PET-MAD-S 1.6 (machine-learned potential) gives BaCaMgMoO₆ (F4̄3m) (remark: doubtful: the cell and its end members may not have kept one structure) an enthalpy of mixing ΔH_mix from the Fm3̄m end members Ba₂MgMoO₆ and Ca₂MgMoO₆ of 19.49 meV/atom.